Calculated properties

crystal, symmetry, method, result
elemental antimony (Sb), P4/mmm, PET-MAD-S 1.6 (machine-learned potential), conventional cell volume 29.29 Å³; number of atoms in the cell 1
Ti2ON, P4/mmm, rMS-RPBEl, volume of the unit cell 38.98 Å³; number of formula units Z 1; volume per atom 9.746 Å³